Simulation summary

Within r²SCAN, CaGaGe (Imm2) is found to have a maximum ρλ over the transport axes of 52.0 ×10⁻¹⁶ Ω m². Within r2SCAN+rVV10, AuAs<sub>3</sub>Te<sub>4</sub> (I4/mmm) is found to have a maximum ρλ over the transport axes of 12.9 ×10⁻¹⁶ Ω m². Y<sub>3</sub>Ir<sub>2</sub>Ga<sub>7</sub> (Cmmm) was studied in r²SCAN, where its maximum ρλ over the transport axes equals 60.3 ×10⁻¹⁶ Ω m². Within r²SCAN, RhPtAl<sub>2</sub> (P4/mmm) is found to have a maximum ρλ over the transport axes of 24.2 ×10⁻¹⁶ Ω m². Ca<sub>4</sub>Ag<sub>2</sub>AuZn (R-3m) was studied in r²SCAN, where its maximum ρλ over the transport axes equals 12.1 ×10⁻¹⁶ Ω m². Ni<sub>2</sub>RhIr<sub>2</sub> (P-3m1) was studied in r²SCAN, where its maximum ρλ over the transport axes equals 9.06 ×10⁻¹⁶ Ω m² and its spin polarization of the current equals 16 %. WPt2 (I4/mmm) was studied in r²SCAN, where its maximum ρλ over the transport axes equals 15.0 ×10⁻¹⁶ Ω m². Within r²SCAN, HfNi<sub>2</sub>Si<sub>2</sub> (I4/mmm) is found to have a maximum ρλ over the transport axes of 11.8 ×10⁻¹⁶ Ω m². Ca<sub>2</sub>Au<sub>3</sub>In<sub>4</sub> (Pnma) was studied in r²SCAN, where its maximum ρλ over the transport axes equals 31.5 ×10⁻¹⁶ Ω m². Within r2SCAN+rVV10, La<sub>6</sub>SbSe<sub>3</sub>S<sub>2</sub> (C2/m) is found to have a maximum ρλ over the transport axes of 26.3 ×10⁻¹⁶ Ω m². ZrNi<sub>4</sub>Al<sub>3</sub> (R-3m) was studied in r²SCAN, where its maximum ρλ over the transport axes equals 12.0 ×10⁻¹⁶ Ω m². Within r2SCAN+rVV10, SrZn<sub>3</sub>Sb<sub>3</sub> (P6<sub>3</sub>/m) is found to have a maximum ρλ over the transport axes of 57.1 ×10⁻¹⁶ Ω m². MgAg<sub>3</sub>Sn (Cmcm) was studied in r²SCAN, where its maximum ρλ over the transport axes equals 15.7 ×10⁻¹⁶ Ω m². Mg<sub>2</sub>Pd<sub>2</sub>Al (Immm) was studied in r²SCAN, where its maximum ρλ over the transport axes equals 18.7 ×10⁻¹⁶ Ω m². La<sub>2</sub>Y<sub>3</sub>Pd<sub>2</sub> (C2/m) was studied in r²SCAN, where its maximum ρλ over the transport axes equals 27.4 ×10⁻¹⁶ Ω m² and its spin polarization of the current equals -1 %. Within r²SCAN, Sc<sub>2</sub>NiAu<sub>3</sub> (P4mm) is found to have a maximum ρλ over the transport axes of 14.3 ×10⁻¹⁶ Ω m². Within r²SCAN, Zr<sub>4</sub>InGaC<sub>2</sub> (P-6m2) is found to have a maximum ρλ over the transport axes of 98.4 ×10⁻¹⁶ Ω m². Within r²SCAN, Y<sub>3</sub>C<sub>2</sub>Sb (P6<sub>3</sub>/mmc) is found to have a maximum ρλ over the transport axes of 103 ×10⁻¹⁶ Ω m² and a spin polarization of the current of 2 %. Within r2SCAN+rVV10, Y<sub>6</sub>RuSb<sub>2</sub> (P-62m) is found to have a maximum ρλ over the transport axes of 59.5 ×10⁻¹⁶ Ω m² and a spin polarization of the current of 33 %. Within r²SCAN, CaZn<sub>2</sub>Al (Cmcm) is found to have a maximum ρλ over the transport axes of 23.1 ×10⁻¹⁶ Ω m². Fe<sub>3</sub>NiPt<sub>4</sub> (Pmma) was studied in r²SCAN, where its maximum ρλ over the transport axes equals 16.3 ×10⁻¹⁶ Ω m² and its spin polarization of the current equals 83 %. TiSbS<sub>4</sub> (C2/m) was studied in r2SCAN+rVV10, where its maximum ρλ over the transport axes equals 130 ×10⁻¹⁶ Ω m². Within r²SCAN, Zr<sub>6</sub>CoCu (I4/mmm) is found to have a maximum ρλ over the transport axes of 22.5 ×10⁻¹⁶ Ω m² and a spin polarization of the current of 4 %. Ta<sub>2</sub>Mo (Cmcm) was studied in r²SCAN, where its maximum ρλ over the transport axes equals 11.1 ×10⁻¹⁶ Ω m². NbRu (Pmma) was studied in r²SCAN, where its maximum ρλ over the transport axes equals 54.8 ×10⁻¹⁶ Ω m². Within r²SCAN, La<sub>3</sub>AuGa<sub>3</sub> (C2/m) is found to have a maximum ρλ over the transport axes of 62.5 ×10⁻¹⁶ Ω m². Ti<sub>3</sub>Nb<sub>3</sub>Sb<sub>2</sub> (Pmm2) was studied in r²SCAN, where its maximum ρλ over the transport axes equals 15.6 ×10⁻¹⁶ Ω m². Within r²SCAN, La<sub>2</sub>Pd<sub>3</sub>InGe<sub>4</sub> (P-4m2) is found to have a maximum ρλ over the transport axes of 43.9 ×10⁻¹⁶ Ω m². Cu2MgAlSe4 (I-42m) was studied in r²SCAN, where its maximum ρλ over the transport axes equals 44.1 ×10⁻¹⁶ Ω m² and its spin polarization of the current equals -40 %. CuIn<sub>5</sub> (I4/mcm) was studied in r²SCAN, where its maximum ρλ over the transport axes equals 16.2 ×10⁻¹⁶ Ω m². In4Sn (C2/m) was studied in r²SCAN, where its maximum ρλ over the transport axes equals 9.84 ×10⁻¹⁶ Ω m². SrPd9Pt3 (C2/m) was studied in r²SCAN, where its maximum ρλ over the transport axes equals 16.4 ×10⁻¹⁶ Ω m².